compound, symmetry, theory, result
SiSn, Pmma, DFT (LDA), unit cell volume 103.9 Å³; number of formula units Z 2
B₂CS, P-4m2, DFT-r2SCAN, unit cell volume (4 atoms) 35.20 Å³
Ru₅Pt, Cmmm, DFT-r2SCAN, unit cell volume (12 atoms) 165.6 Å³; volume per atom 13.80 Å³
RaMg2SeS2, Immm, DFT-HSE06, cell volume (12 atoms) 298.3 Å³